Simulation summary

r²SCAN0 run on Cl3 Li1 Sr1 in Cmcm finished: volume per atom = 22 Å³/atom
r²SCAN, from the Fermi surface run on O6 Sc4 Sr1 in Cmcm finished: ⟨ħω_p⟩ = 2.74 eV
PBEsol+D3 run on copper aluminum ditelluride in I4̄2d, uniaxial strain ε = -0.75% along [001] finished: me* = 0.10 m_0
DFT-PBEsol run on ordered In₀.₆Sc₀.₄N in C2/m, uniaxial strain ε = +1% along [001] finished: direction-averaged hole mass mh (harmonic mean) = 0.443 m_0, strain energy per atom = 1.139 meV atom⁻¹, σ (uniaxial, tension positive) = 3.223 GPa
r²SCAN+rVV10 run on Cs4TlBi3 in P21/c finished: average surface energy of the equilibrium crystal shape = 0.25 J m⁻², Wulff area fraction of the main facet family = 22 %, flatness of the equilibrium crystal habit = 1.217, elongation ratio of the Wulff shape = 1.01, equilibrium crystal shape (ECS) sphericity Ψ = 0.93, E_form (5 nm NP) = -0.369 eV per atom
DFT (r2SCAN) run on Al2 Ba3 Ga2 in Immm (remark: metallic, and in good metals electrons carry most of the heat) finished: bulk/shear modulus ratio = 2.00, speed of longitudinal sound waves = 3.29 km/s, transverse speed of sound = 1.80 km/s, mean sound speed = 2.01 km/s, TD = 185 K, minimum lattice thermal conductivity = 0.37 W/m·K
r²SCAN with HSE06 band edges run on crystalline CuPt on amorphous ZrO2 (remark: a learned potential made the glass; doubtful) finished: EF − Ev at the interface = 2.90 eV
DFT (r2SCAN) run on Y3GaN2 in P63/mmc finished: interband contribution to ε2 at 0.5 eV = 13, interband contribution to ε2 at 0.75 eV = 11, interband contribution to ε2 at 1 eV = 9.2, interband contribution to ε2 at 1.25 eV = 17, interband contribution to ε2 at 1.5 eV = 15, interband contribution to ε2 at 2 eV = 9.3
r²SCAN+rVV10 with HSE06 band edges run on Mo₀.₂₅W₀.₇₅S₂/WSe₂ bilayer finished: electron barrier from the bottom layer into the top layer = -0.401 eV
DFT (r2SCAN) run on Ge4 Hf4 Ni1 in C2/m finished: Ge 4p orbital occupancy per atom = 3.0, occupied Ge 4p band center relative to the Fermi level = -3.96 eV
r²SCAN+rVV10 run on Ca1 Ni1 in R3̄m finished: volume per atom = 24 Å³/atom
r²SCAN+rVV10 run on MoSe₀.₇₃₃Te₁.₂₆₇ in P6₃/mmc, configurationally random alloy finished: E_f = -0.5 eV per atom
DFT (r2SCAN) run on Ce3 N6 Np1 Zr2 in C2/m finished: unsigned on-site spin magnetic moment (Ce, w/ SOC) = 0.34 μB, unsigned on-site spin magnetic moment (Np, w/ SOC) = 2.42 μB
DFT (r2SCAN) run on Au1 Ba1 Pd2 in R3̄m, (112̄0) surface plane, t_film = 11.6 Å finished: mean nearest-neighbor separation = 2.766 Å, height difference between the highest and lowest nuclei in the film = 9.493 Å, shortest interatomic distance = 2.688 Å
r²SCAN+rVV10 run on Ge1 In1 P1 Si1 in Pmc2₁ finished: static k value = 13
DFT-PBEsol run on Ca1 Hf1 Ir1 in P4/nmm, Ti_Hf defect, 1 out of 8 finished: energy of substitution = 0.2 eV
hybrid DFT (HSE06) run on Nb3TeI7 in P3m1, interstitial H finished: ε(+/0) − Ev = 0.53 eV, Ec − ε(+/0) = 0.64 eV
DFT (r2SCAN) run on Be2 P4 Si1 Sn1 in I4̄ (remark: without LO-TO splitting) finished: highest optical phonon frequency at Γ = 598 1/cm
DFT-PBEsol run on ScGaAl in P-6m2, Hf substituting for Sc, 1 in 12 finished: density of states N(E) averaged over approximately EF ± 0.4 eV = 0.359 states/eV per atom
r²SCAN with HSE06 band edges run on Cu2 S3 Si1 Te1 Zn1 in Cm, S_Te defect, under the most favorable growth conditions for the defect (remark: Its formation energy is below zero at every Fermi level, so either the crystal takes up this defect in bulk, or a competing phase that would limit it isn't listed) finished: midgap formation energy = -0.14 eV
DFT (r2SCAN) run on Al2 Hf1 La1 Ni4 in P6̄m2 finished: Ni 3d orbital occupancy per atom = 8.9, occupied Ni 3d band center relative to the Fermi level = -2.10 eV, Al 3p orbital occupancy per atom = 2.4, occupied Al 3p band center relative to the Fermi level = -3.11 eV
r²SCAN+rVV10 run on In4 Mn1 S8 Zn1 in Cm finished: energy above the convex hull = 37 meV atom⁻¹, atomization energy per atom = 3.71 eV per atom, ρ_calc = 4.29 g/cc
DFT (r2SCAN) run on MgCuAu3 in C2/c finished: mean interband ε″ (800–2500 nm) = 30
r²SCAN+rVV10 with HSE06 band edges run on Al1 In2 Sb3 in I4̄m2, Al_In defect, under the most favorable growth conditions for the defect finished: midgap formation energy = 0.06 eV